First-principles data

## CrZr2VN4 [Imma]
r2SCAN results
volume of the conventional unit cell (32 atoms): 339.8 Å³
volume per atom: 10.62 Å³

## ordered SnS0.375Se0.5Te0.125 [P4/mmm]
SCAN+rVV10 results
volume of the conventional unit cell (16 atoms): 423.4 Å³

## VNiSi [F-43m]
PBEsol results
volume of the conventional unit cell: 159.3 Å³
number of formula units Z: 4

## Mo2SnPb3 [Fmm2]
r2SCAN results
volume of the conventional unit cell: 533.9 Å³
number of formula units Z: 4

## Zn7S2Te5 [R3m]
Stillinger-Weber (force field) results
volume of the conventional unit cell (hexagonal axes, Z = 3): 1086 Å³

## CaRhPtO6 [P312]
vdW-DF2 results
volume of the conventional unit cell (9 atoms): 123.2 Å³

## LaH2Se2Cl [P21/m]
r2SCAN results
volume of the conventional unit cell: 259.7 Å³
number of formula units Z: 2
volume per atom: 21.64 Å³

## TaRu2Al6 [Fmmm]
PET-OMat-S (machine-learned potential) results
volume of the conventional unit cell: 538.9 Å³
number of formula units Z: 4
volume per atom: 14.97 Å³